| compound | symmetry | system | theory | result |
|---|---|---|---|---|
| LiErGe | P-62m | (10-10) surface, ending in Er over Ge | r2SCAN | outer atoms move out from slab middle (Er) -0.17 Å |
| LaSb<sub>3</sub>O<sub>9</sub>(001) slab | Cmcm | outermost layer a half-occupied layer of LaO, subsurface O | r2SCAN | outer atoms move out from slab middle (O) 0.06 Å; outer atoms move out from slab middle (La) -0.29 Å |
| Sr2VN3 | C2/c | (001) surface, ending in N over Sr | r2SCAN | outer atoms move out from slab middle (N) -0.10 Å |
| V4O7 | P-1 | (001) surface, ending in O over V | r2SCAN | outer atoms move out from slab middle (O) -0.05 Å |
| CuCd<sub>2</sub>InS<sub>4</sub>(101) slab | I-42m | outermost layer a half-occupied layer of Cu, subsurface S | r2SCAN | outer atoms move out from slab middle (Cu) -1.02 Å |
| Ca<sub>2</sub>CrN<sub>3</sub>(001) slab | P-1 | outermost layer N, subsurface Ca | r2SCAN | outer atoms move out from slab middle (N) -0.08 Å |
| NbSbF<sub>10</sub>(010) slab | P-1 | outermost layer F, subsurface F and F | r2SCAN+rVV10 | outer atoms move out from slab middle (F) 0.04 Å |
| beta-OsP<sub>4</sub>(111) slab | - | outermost layer P, subsurface P and Os | r2SCAN | outer atoms move out from slab middle (P) 0.04 Å |